PET-OMat-S+D3(BJ) (machine-learned potential) gives MoWSe3Te [P3m1] ((2+2) SL) an average volume per atom of 20.9 Å³ per atom.

PBE with saddles predicts that Cu with 0.3% Bi, 40 nm grains and Σ5(310) boundaries has an activation energy for host-metal diffusion in the solute-covered grain boundary of 0.785 eV, a residual solute content in the grains of 0.013 at%, an energy change upon segregation ΔE_seg of -1.51 eV and a log10 TTF (hours) of 0.79.

r²SCAN+rVV10 predicts that the cobalt sulfide CoS3 [Pnnm] has an average volume per atom of 15.3 Å³ per atom.

Boltzmann equation in PET-MAD, on a structure that the potential relaxed and DFT didn't predicts that the zinc thorium nitride ZnThN2 [P63/mmc] (temperature: 300) has an average lattice thermal conductivity at 300 K from the Boltzmann transport equation with a machine-learned potential of 13.59 W m-1 K-1, a κ_ph at 300 K along the most thermally conductive direction, from the BTE using a machine learning potential (MLP) of 13.98 W m-1 K-1, a phonon thermal conductivity κ_ph in the direction where it is lowest, from the Boltzmann equation with an ML potential at 300 K of 12.81 W m-1 K-1, a ratio of largest to smallest principal lattice thermal conductivity at 300 K from the phonon Boltzmann equation with a machine-learnt potential of 1.09, an average isotopically pure lattice thermal conductivity at 300 K (BTE, machine-learning potential) of 13.77 W m-1 K-1 and a phonon ⟨Γ/ω⟩ at 300 K (MLIP, BTE) of 1.9 %.

PBE0@PBE gives a (001)-oriented surface of HZO (HfZrO4) [P21] (5.2 Å slab) a VBM depth below vacuum of 6.17 eV.

PBE+D3(BJ) gives an atomically thin sheet of HfZrSe3Te [P21/m] (1L) a cleavage energy of 0.44 J/m².

DFT-PBEsol gives Mg3WN4 [Cmcm] a total magnetic moment per atom of 0.00 μB per atom.

PET-MAD-S 1.6+D3(BJ) (machine-learned potential) gives 2H-MoSSe ((0001) in-plane biaxial strain of -1%) a strain energy E_s of 2.846 meV atom⁻¹ and a direction-averaged in-plane stress σ_ip (positive for tension) of -2.478 GPa.

PBE+D3(BJ) predicts that zinc-blende BP [F-43m] (-1.5% biaxial strain in the (111) plane) has a computed E_g of 1.18 eV. As measured, unstrained BP (F-43m) has a band gap of 2.0 eV (298 K).

DFT-r2SCAN gives Li2Ba2BeSi5O14 [C2] an energy above the convex hull of competing phases of 29 meV atom⁻¹.

revTPSS gives a neutral Ge vacancy (6-fold site) in Ge2STe [Cm] (36-atom cell, from the pure elements) (remark: doubtful: it includes the strain energy of another functional's geometry) an E_f of 0.78 eV.

DFT-PBEsol gives NbWMo [I4mm] a density of electronic states g(E) within roughly 0.2 eV on either side of the Fermi level of 0.424 states/eV per atom, a mean Fermi speed of 8.055 10⁵ m/s, an unscreened plasma energy averaged over polarisation directions of 7.249 eV, an in-plane Drude plasma frequency of 7.485 eV, a c-axis Drude plasma frequency of 6.754 eV and an orientationally averaged ρλ figure of merit of 8.707 10⁻¹⁶ Ω m².